Computed values

HfMn [Fd-3m, no. 227], hafnium–manganese anti-site defect pair, charge: 0 by r²SCAN => antisite pair formation energy (nearby sites) 1.18 eV
Ni₂VGa [Fm-3m, no. 225], nickel–vanadium anti-site defect pair, charge: 0 by r²SCAN => antisite pair formation energy (nearby sites) 0.26 eV
fresnoite-type Ba₂VSi₂O₈, silicon–vanadium anti-site defect pair, charge: 0 by r2SCAN+U => antisite pair formation energy (nearby sites) 2.07 eV
IrVO₅ [C2/c, no. 15], iridium–vanadium anti-site defect pair, charge: 0 by r²SCAN => antisite pair formation energy (nearby sites) 1.63 eV